Task: estimate the r2SCAN+rVV10 result for the (20-1) surface of Ba2MgAl2As4 [C2/m] (ending in half a plane of Mg over As, from the bulk band edges).
Answer: conduction band minimum below the vacuum level 2.88 eV

Q: What does r2SCAN give for Nb₃Rh on top of Si (111)?
A: The areal energy density of the interface is -0.34 J/m².

Q: What does r2SCAN+U+rVV10 give for MgMnI4 [R-3m]?
A: The m(Mn) is 4.63 μB.

Q: What does r2SCAN+rVV10 with HSE06 band edges give for Pnnm InS(010) on I-42d CuPN2(100)?
A: The valence-band edge of InS above that of CuPN₂ is 0.54 eV and the conduction-band edge of InS above that of CuPN₂ is -0.86 eV.

Task: estimate the r2SCAN result for Tc₂H [P3̄m1].
Answer: V_zz at the Tc nucleus -2.56 ×10²¹ V/m², η_Q(Tc) 0.00, unsigned quadrupole coupling constant (QCC) of Tc 8.00 MHz, maximum technetium nuclear quadrupole resonance (NQR) frequency 1.33 MHz, V_zz at the H nucleus -0.06 ×10²¹ V/m² and η_Q(H) 0.00

Q: What does r2SCAN + SOC give for holes in HgSbAs [R3m] (remark: The undoped crystal's own electrons and holes change the coefficient by 10 μV/K or more up to 10²¹ per cm³ at 300 K, up to 10²¹ at 600 K and up to 10²¹ at 900 K, and the second set's often at heavier doping and lower temperature too. Those values, of which some even have their sign reversed, hang on the overlap, and on giving electrons and holes the same relaxation time. r2SCAN can close a real gap. HSE06 gives these bands no gap)?
A: The thermopower S with 1e+18 carriers/cm³ at 300 K is -19 uV/K, the thermopower S with 1e+19 carriers/cm³ at 300 K is -19 uV/K, the thermopower S with 1e+20 carriers/cm³ at 300 K is -18 uV/K and the thermopower S with 1e+21 carriers/cm³ at 300 K is -1 uV/K.

Task: estimate the r2SCAN+rVV10 result for FrLuSe2 [R-3m].
Answer: volume 31.4 Å³/atom

Task: estimate the r2SCAN+rVV10 with HSE06 band edges result for BeTe (100) grown on ZnTe (110).
Answer: valence-band edge of BeTe above that of ZnTe 0.531 eV and conduction-band edge of BeTe above that of ZnTe 0.881 eV